r2SCAN+rVV10 run on SrYAgTe2Se (Cmcm, #63) finished: cell volume V = 684.5 Å³, number of formula units Z = 4, volume per atom = 28.52 Å³
r2SCAN+rVV10 run on C3H20N4S10 (Fmm2) finished: cell volume (148 atoms) = 1997 Å³
r2SCAN+U run on Rb2MnV2O6Cl2 (Iba2, #45) finished: unit-cell volume = 1004 Å³, number of formula units Z = 4
LDA run on Sc3TiRh2 (P4mm) finished: volume of the unit cell (6 atoms) = 103.4 Å³, volume per atom = 17.24 Å³